First-principles data

Compound & Symmetry & Theory & Result \\
\hline
AlGaAsSb & P3m1, no. 156 & PET-OMAD-S (machine-learned potential) & cell volume (4 atoms) 102.4 Å³ \\
SnGe$_{3}$Se$_{4}$ & C2/m, no. 12 & PET-OMAD-S (machine-learned potential) & cell volume 362.1 Å³; number of formula units Z 2 \\
MnGeSi2N5 & P-1 & r2SCAN meta-GGA & cell volume (36 atoms) 401.4 Å³; volume per atom 11.15 Å³ \\
ZnPt$_{2}$La$_{2}$ & Immm, no. 71 & HSE06 hybrid DFT & cell volume (Z = 2) 228.5 Å³ \\
CsHgAs3O6 & R3 & DFT (PBEsol) & cell volume (hexagonal axes) 658.8 Å³; number of atoms in the cell 33 \\
NbAl5 & Amm2 & SCAN & cell volume (12 atoms) 194.6 Å³; volume per atom 16.21 Å³ \\
HgCdSSe & R3m, no. 160 & PW91 & cell volume (hexagonal axes) 340.6 Å³; number of formula units Z 3 \\
MoNb$_{3}$B$_{8}$ & P6/mmm, no. 191 & r2SCAN meta-GGA & cell volume (Z = 1) 109.2 Å³ \\